First-principles data

formula & symmetry & case & functional & result \\
\hline
TaIrTe4 & Pmn21 & - & HSE06 hybrid DFT & computed bandgap 0.00 eV \\
Bi₃Sb₂Se & P3̄m1 & cell parameters taken from Bi₃Sb₂Te & BEEF-vdW & computed bandgap 0.00 eV \\
In5AlN4As2 & P3m1 & - & HSE06 hybrid DFT & heat of formation -0.01 eV/atom \\
HfGeO4 & I41/amd & holes & HSE06 with spin–orbit coupling & thermopower S with 1e+18 carriers/cm³ at 900 K 861 μV/K; thermopower S with 1e+19 carriers/cm³ at 900 K 663 μV/K; thermopower S with 1e+20 carriers/cm³ at 900 K 464 μV/K; thermopower S with 1e+21 carriers/cm³ at 900 K 268 μV/K \\